{"formula": "K2BaTa3O9", "sg": "P-3m1", "case": "W substituting for Ta (site 2 of 2), 1 in 6", "xc": "r²SCAN", "a [Å]": 5.677, "lattice constant c [Å]": 6.964, "avg. dopant–NN distance (6 neighbors) [Å]": 1.996, "change in cell volume per atom [%]": -0.711}
{"formula": "Y6Pt2Te3Se", "sg": "C2/m", "xc": "r2SCAN+rVV10", "elastic stiffness constant C11 [GPa]": 113, "elastic stiffness constant C12 [GPa]": 42.5, "elastic stiffness constant C13 [GPa]": 50.2, "elastic stiffness constant C22 [GPa]": 112, "elastic stiffness constant C23 [GPa]": 52.5, "elastic stiffness constant C33 [GPa]": 109}